DFT results

PBEsol, harmonic gives GaPtTm (space group Pnma) a mean force constant of Pt by PBEsol of 124 N/m.